DFT (r2SCAN) gives MnPd5In4 [No. 123] a cell volume (10 atoms) of 169.5 Å³ and a volume per atom of 16.95 Å³. DFT (PBEsol) predicts that TaFeN4 [No. 18] has a cell volume (Z = 2) of 105.0 Å³ and a volume per atom of 8.754 Å³. DFT (r2SCAN) predicts that Li3TaMoN4 [No. 160] has a cell volume (hexagonal axes) of 257.9 Å³ and a number of atoms in the cell of 27. DFT (r2SCAN) predicts that Na3PO4 [No. 114] has a cell volume (Z = 2) of 191.7 Å³. DFT (LDA) gives HfZrMoS6 [No. 149] a cell volume of 168.0 Å³ and a number of formula units Z of 1. PET-OMat-S (machine-learned potential) gives ZrGeH2 [No. 25] (remark: doubtful: it relaxed to a cell whose proportions differ from the given one's by over 8%) a cell volume of 146.3 Å³ and a number of atoms in the cell of 12. DFT (r2SCAN) gives TaV3Ga2C2 [No. 156] a cell volume of 99.52 Å³ and a number of formula units Z of 1. r²SCAN+rVV10 gives Al2AsP [No. 115] a cell volume (4 atoms) of 86.16 Å³. r²SCAN+rVV10 gives 3R-WS2 [No. 160] a cell volume (hexagonal axes, 9 atoms) of 162.5 Å³. DFT (PBEsol) gives Ca3CuSn2 [No. 123] a cell volume of 150.0 Å³, a number of formula units Z of 1 and a volume per atom of 25.00 Å³. DFT (r2SCAN) gives MgRu2ZnSi2 [P-4m2] a cell volume of 160.2 Å³ and a number of formula units Z of 2. DFT (r2SCAN) gives In3Ga2Al3N8 [No. 156] a cell volume of 201.0 Å³, a number of atoms in the cell of 16 and a volume per atom of 12.56 Å³. DFT (PBEsol) gives Ti2S3 [R-3] a cell volume (hexagonal axes, Z = 6) of 506.2 Å³. DFT (PBEsol) gives MgCdAl4O8 [F-43m] a cell volume of 563.8 Å³ and a number of formula units Z of 4. SevenNet-0+D3(BJ) (machine-learned potential) predicts that Sc5GaN6 [C2/m] has a cell volume of 261.5 Å³ and a number of atoms in the cell of 24. DFT (r2SCAN) gives MoIrRh3Ni3 [P-4m2] a cell volume of 102.7 Å³, a number of atoms in the cell of 8 and a volume per atom of 12.84 Å³. DFT (LDA) gives Cu2GeS3 [No. 44] a cell volume (Z = 2) of 209.6 Å³. hybrid DFT (HSE06) predicts that Zr2Pd2InSb [No. 122] has a cell volume (Z = 4) of 509.7 Å³. hybrid DFT (HSE06) gives chalcopyrite CuGaS2 [I-42d] a cell volume (Z = 4) of 302.6 Å³. DFT (r2SCAN) predicts that Ba4Ag3Zn [No. 25] has a cell volume of 290.5 Å³ and a number of atoms in the cell of 8. PET-OMAD-S+D3(BJ) (machine-learned potential) gives HfSn2PtSe8 [Cm] a cell volume of 536.9 Å³ and a number of atoms in the cell of 24. DFT (PBE) predicts that Sc2TaNbN4 [No. 187] has a cell volume of 87.15 Å³ and a number of atoms in the cell of 8. MACE-MPA-0 (machine-learned potential) predicts that Rh2CoPtAl4 [No. 65] has a cell volume of 213.2 Å³, a number of formula units Z of 2 and a volume per atom of 13.33 Å³. rev-vdW-DF2 gives B2NP [No. 187] a cell volume of 49.12 Å³ and a number of atoms in the cell of 4.